DFT results

compound  space group  system  functional  result
Co3PtCu4  P2/m  +0.8% biaxial strain in the (001) plane  PET-OMat-S (machine-learned potential)  energy relative to the unstrained cell 0.669 meV/atom; mean in-plane stress, positive in tension 1.088 GPa
Mg3BN3  P4/mmm  +3% biaxial strain in the (001) plane  MACE-MPA-0 (machine-learned potential)  energy relative to the unstrained cell 11.71 meV/atom; mean in-plane stress, positive in tension 5.585 GPa
WMoC  Pca21  +0.8% uniaxial strain along [001]  MACE-MPA-0 (machine-learned potential)  energy relative to the unstrained cell 0.803 meV/atom; uniaxial stress, positive in tension 2.551 GPa
fluorite CdF2  Fm-3m  -0.75% uniaxial strain along [111]  PET-MAD-S 1.6 (machine-learned potential)  energy relative to the unstrained cell 0.172 meV/atom; uniaxial stress, positive in tension -0.562 GPa
Fe5BGe2  I4/mcm  +3% biaxial strain in the (100) plane, other dimensions held  PET-OMat-S (machine-learned potential)  energy relative to the unstrained cell 16.01 meV/atom; mean in-plane stress, positive in tension 7.397 GPa
Ba2IrO6  Fm-3m  +4.5% biaxial strain in the (110) plane  PET-OMat-S (machine-learned potential)  energy relative to the unstrained cell 14.05 meV/atom; mean in-plane stress, positive in tension 2.959 GPa
Y2Ni4AlSi3  P-4m2  +1.6% biaxial strain in the (001) plane, other dimensions held  r²SCAN  energy relative to the unstrained cell 6.989 meV/atom; mean in-plane stress, positive in tension 4.688 GPa
Ag2B2TeS2Se  C2  +3.6% biaxial strain in the (001) plane  PET-OMAD-S (machine-learned potential)  energy relative to the unstrained cell 13.20 meV/atom; mean in-plane stress, positive in tension 3.017 GPa
Ga3AlAs2Sb2  R3m  +2% uniaxial strain along [1-100], other dimensions held  GAM  energy relative to the unstrained cell 2.616 meV/atom; uniaxial stress, positive in tension 1.681 GPa
MnP-type NiSi  -  +2% biaxial strain in the (100) plane, other dimensions held  MS-PBEl  energy relative to the unstrained cell 10.73 meV/atom; mean in-plane stress, positive in tension 6.898 GPa
MgZnS2  R3m  -4.5% biaxial strain in the (0001) plane, other dimensions held  PET-OMat-S (machine-learned potential)  energy relative to the unstrained cell 42.99 meV/atom; mean in-plane stress, positive in tension -7.769 GPa
SrAg2SeTe  P3m1  +3% biaxial strain in the (10-10) plane  LDA  energy relative to the unstrained cell 11.14 meV/atom; mean in-plane stress, positive in tension 2.367 GPa